Simulation summary

KThP3O10 (space group P212121)
functional: r²SCAN
unit cell volume: 847.8 Å³
number of formula units Z: 4

magnesium manganese selenide Mg3MnSe4 (space group P-43m)
functional: r2SCAN+rVV10
unit cell volume: 206.2 Å³
number of atoms in the cell: 8

scandium yttrium nitride Sc3YN (space group Pm-3m)
functional: GGA-PBEsol
unit cell volume: 95.88 Å³
number of formula units Z: 1
volume per atom: 19.18 Å³

zinc selenide ZnSe
functional: GGA-PBE
unit cell volume: 194.7 Å³
number of atoms in the cell: 8

sodium magnesium copper hydride Na2MgCuH6 (space group Fm-3m)
functional: r²SCAN
unit cell volume: 392.4 Å³
number of atoms in the cell: 40

molybdenum iron boride MoFe2B4 (space group Immm)
functional: PET-OMat-S (machine-learned potential)
unit cell volume (14 atoms): 116.1 Å³
volume per atom: 8.294 Å³

Nb5TiCN5 (space group P3m1)
functional: PET-OMat-S (machine-learned potential)
unit cell volume (12 atoms): 132.3 Å³
volume per atom: 11.02 Å³

lead hafnium sulfide PbHfS3 (space group Pnma)
functional: r2SCAN+rVV10
unit cell volume: 469.8 Å³
number of atoms in the cell: 20

MgPb3Hg2Te6 (space group C2)
functional: PET-OMat-S (machine-learned potential)
unit cell volume: 1014 Å³
number of formula units Z: 2

beta-LiAl
functional: GGA-PBE
unit cell volume: 256.7 Å³
number of formula units Z: 8

LaMg3 (space group Fm-3m)
functional: LDA
unit cell volume: 407.0 Å³
number of formula units Z: 4

hafnium nickel nitride Hf2NiN (space group Cmcm)
functional: r²SCAN
unit cell volume: 221.6 Å³
number of atoms in the cell: 16
volume per atom: 13.85 Å³

Lu3TaO7 (space group C2221)
functional: r²SCAN
unit cell volume: 561.0 Å³
number of formula units Z: 4

LaScSbTe (space group R3m)
functional: MS1
unit cell volume (hexagonal axes): 356.2 Å³
number of atoms in the cell: 12
volume per atom: 29.68 Å³

Sr3MnTc2O8 (space group Pmc21)
functional: r2SCAN+U
unit cell volume: 375.5 Å³
number of formula units Z: 2

In6NP4As (space group P3m1)
functional: r2SCAN+D4
unit cell volume: 290.2 Å³
number of atoms in the cell: 12

MgGa2GeSb4 (space group I-4)
functional: r2SCAN+rVV10
unit cell volume: 476.2 Å³
number of atoms in the cell: 16

L10 FeNi (space group P4/mmm)
functional: GGA-PBEsol
unit cell volume (2 atoms): 21.57 Å³

LiMnAsO4 (space group I-4)
functional: PET-OMat-S (machine-learned potential)
unit cell volume: 199.4 Å³
number of formula units Z: 2
volume per atom: 14.24 Å³

ordered WTe0.5Se1.5 (space group P3m1)
functional: optB86b-vdW
unit cell volume: 130.5 Å³
number of atoms in the cell: 6

scheelite-type CaMoO4 (space group I41/a)
functional: r²SCAN
unit cell volume: 310.8 Å³
number of formula units Z: 4
volume per atom: 12.95 Å³

Ag-Ga compound Ag8Ga (space group I4/mmm)
functional: GFN1-xTB (tight binding)
unit cell volume (18 atoms): 336.1 Å³

Ga4PBiSb2 (space group Pmm2)
functional: GGA-PBEsol
unit cell volume: 214.9 Å³
number of atoms in the cell: 8
volume per atom: 26.87 Å³

BaAgO2 (space group P4/mmm)
functional: r²SCAN
unit cell volume (Z = 1): 66.93 Å³

GaAlP2 (space group P-4m2)
functional: PET-OMat-S (machine-learned potential)
unit cell volume (4 atoms): 83.52 Å³

ThPBr (space group Pmmn)
functional: r2SCAN+D4
unit cell volume: 192.6 Å³
number of atoms in the cell: 6

copper selenide Cu3Se2 (space group R3m)
functional: r²SCAN
unit cell volume (hexagonal axes, Z = 3): 268.4 Å³

strontium zirconium oxide SrZrO3 (space group R-3c)
functional: HSE
unit cell volume (hexagonal axes): 416.8 Å³
number of formula units Z: 6

strontium yttrium silver selenide Sr2YAgSe4 (space group P2/m)
functional: vdW-DF-cx
unit cell volume (8 atoms): 214.7 Å³

lanthanum aluminum silicide La2Al3Si (space group Pmm2)
functional: r²SCAN
unit cell volume (6 atoms): 146.3 Å³

K2TaNbO6 (space group Cm)
functional: PET-OMAD-S (machine-learned potential)
remark: doubtful
unit cell volume: 254.6 Å³
number of formula units Z: 2

CdHgZn3S5 (space group Pm)
functional: Stillinger-Weber (force field)
unit cell volume: 434.9 Å³
number of formula units Z: 2